With r²SCAN, we obtain for CaAu₁₂ (I4/mmm) a first-neighbor distance r(Au–Au) of 2.76 angstrom and a distance between the nearest calcium and gold atoms of 3.22 angstrom.

With r²SCAN, we obtain for MoNiP (P-62m) a distance between the nearest nickel and phosphorus atoms of 2.22 angstrom and a distance between the nearest molybdenum and phosphorus atoms of 2.41 angstrom.

With r2SCAN+rVV10, we obtain for Ba₂Sr₄Sb₃O₂ (I4/mmm) a distance between the nearest barium and oxygen atoms of 2.55 angstrom, a distance between the nearest strontium and oxygen atoms of 2.57 angstrom and a distance between the nearest strontium and antimony atoms of 3.36 angstrom.

Calculations on Ba₂CuGa₃ (Pmm2) with r²SCAN yield a distance between the nearest copper and gallium atoms of 2.51 angstrom, a first-neighbor distance r(Ga–Ga) of 2.54 angstrom and a distance between the nearest barium and gallium atoms of 3.54 angstrom.

Calculations on Y₁₁Mg₉Zn₄ (Cmmm) with r²SCAN yield a distance between the nearest yttrium and zinc atoms of 2.96 angstrom, a distance between the nearest magnesium and zinc atoms of 3.04 angstrom and a distance between the nearest yttrium and magnesium atoms of 3.25 angstrom.

With r2SCAN+rVV10, we obtain for C₂₀H₁₈N₄O₄ (P-1) a distance between the nearest carbon and hydrogen atoms of 1.08 angstrom, a distance between the nearest carbon and oxygen atoms of 1.21 angstrom and a distance between the nearest carbon and nitrogen atoms of 1.32 angstrom.

With r²SCAN, we obtain for HfCrMn (Pm) a first-neighbor distance r(Cr–Cr) of 2.47 angstrom, a distance between the nearest chromium and manganese atoms of 2.47 angstrom, a first-neighbor distance r(Mn–Mn) of 2.47 angstrom and a distance between the nearest hafnium and manganese atoms of 2.91 angstrom.

Calculations on La₈As₃P₄ (C2/m) with r2SCAN+rVV10 yield a distance between the nearest lanthanum and phosphorus atoms of 2.95 angstrom and a distance between the nearest lanthanum and arsenic atoms of 3.03 angstrom.

With r²SCAN, we obtain for calcium nitride fluoride (R-3m) a distance between the nearest calcium and nitrogen atoms of 2.38 angstrom and a distance between the nearest calcium and fluorine atoms of 2.59 angstrom.

With r²SCAN, we obtain for ScIr₂Al (P4/mmm) a distance between the nearest iridium and aluminum atoms of 2.63 angstrom and a distance between the nearest scandium and iridium atoms of 2.75 angstrom.

Calculations on Sc₂Cu₃Zn (P6₃/mmc) with r²SCAN yield a first-neighbor distance r(Cu–Cu) of 2.50 angstrom, a distance between the nearest copper and zinc atoms of 2.52 angstrom and a distance between the nearest scandium and copper atoms of 2.87 angstrom.

Calculations on Ti₃SnO₇ (P2₁/m) with r²SCAN yield a distance between the nearest titanium and oxygen atoms of 1.76 angstrom and a distance between the nearest tin and oxygen atoms of 2.14 angstrom.